melt-quenched amorphous N-Si (42.9 at.% Si, balance N), substitutional Ce on the Si site, mean over sites by hybrid DFT (HSE06) (remark: this method failed its lab check in oxides; a learned potential made the glass) => transition level above valence band (0/-1) 1.99 eV, transition level below conduction band (0/-1) 2.22 eV